Computed values

r²SCAN+D3 predicts that kalininite (zinc thiochromite) (remark: D3 may have made this false) has a conventional cell volume (Z = 8) of 990.1 Å³.
DFT (LDA) gives In₂CuAgSe₄ (I-42m, tetragonal) a cell volume V (16 atoms) of 401.4 Å³.
r²SCAN+D3(BJ)-ATM predicts that ThCa₂S₄ (Cmmm, orthorhombic) has a unit cell volume of 378.2 Å³ and a number of atoms in the cell of 14.
DFT-r2SCAN predicts that Sc₂OSe₂ (Pnma, orthorhombic) has a unit-cell volume of 374.2 Å³ and a number of formula units Z of 4.
DFT-PBE gives ZnLa₂Sb₄ (P-4m2, tetragonal) a unit-cell volume of 202.8 Å³, a number of formula units Z of 1 and a volume per atom of 28.97 Å³.
PET-OMAD-S (machine-learned potential) predicts that ZnMg₃Te₄ (Cmmm, orthorhombic) has a volume of the unit cell of 400.6 Å³, a number of atoms in the cell of 16 and a volume per atom of 25.04 Å³.
r²SCAN+rVV10 gives VCu₂NaSe₄ (P1, triclinic) a volume of the unit cell (16 atoms) of 369.8 Å³.
DFT-r2SCAN predicts that RhLa₈Ge₅ (I-4, tetragonal) has a cell volume V (Z = 2) of 815.4 Å³ and a volume per atom of 29.12 Å³.
DFT-PBE gives Zr₂Cr₄Si₅ (Ibam, orthorhombic) a unit cell volume of 605.9 Å³, a number of atoms in the cell of 44 and a volume per atom of 13.77 Å³.
DFT-HSE06 predicts that Zn₃H₂I₄ (Fdd2, orthorhombic) has a volume of the conventional unit cell of 2683 Å³ and a number of atoms in the cell of 72.
DFT-r2SCAN predicts that TiAg₂KCsTe₄ (Pma2, orthorhombic) has a cell volume (Z = 2) of 633.1 Å³.
r²SCAN0 predicts that BaNd2ZnO5 (I4/mcm) has a unit-cell volume of 523.4 Å³ and a number of atoms in the cell of 36.
r²SCAN+rVV10 predicts that SiSe (P63mc) has a cell volume V of 104.2 Å³ and a number of formula units Z of 2.
SOGGA11 gives beta-niobium hemicarbide a volume of the unit cell (Z = 3) of 126.1 Å³ and a volume per atom of 14.01 Å³.
DFT-r2SCAN predicts that Sc5Zr4TiCo5Ni5As10 (R3m) has a unit cell volume (hexagonal axes) of 1444 Å³, a number of formula units Z of 3 and a volume per atom of 16.05 Å³.
DFT-r2SCAN gives BiCdInCl₆ (P312, trigonal) a volume of the unit cell (Z = 1) of 287.8 Å³.
DFT-PBEsol predicts that Ir₂MoTa (Cmmm, orthorhombic) has a volume of the conventional unit cell (8 atoms) of 120.5 Å³ and a volume per atom of 15.06 Å³.
DFT-r2SCAN predicts that TiW2NbCo8 (P3m1) has a unit cell volume of 149.7 Å³ and a number of atoms in the cell of 12.
DFT-r2SCAN predicts that Ca₃N₂ (tricalcium dinitride) (C2/m, monoclinic) has a conventional cell volume of 1009 Å³ and a number of atoms in the cell of 60.
optPBE-vdW predicts that Cu₂NbTaSi₄ (P4mm, tetragonal) has a volume of the conventional unit cell of 115.2 Å³, a number of formula units Z of 1 and a volume per atom of 14.40 Å³.
DFT-PBEsol gives karrooite (MgTi2O5) (Cmcm) a unit cell volume (Z = 4) of 362.0 Å³.
SevenNet-l3i5 (machine-learned potential) gives ZnZrO3 (R3c) a conventional cell volume (hexagonal axes, 30 atoms) of 365.6 Å³.
vdW-DF-cx gives Ni₂LuSi₂ (I4/mmm, tetragonal) a unit cell volume of 142.5 Å³ and a number of atoms in the cell of 10.
DFT-HSE06 predicts that SnHgAs₂ (I-42d, tetragonal) has a unit cell volume of 455.1 Å³, a number of formula units Z of 4 and a volume per atom of 28.44 Å³.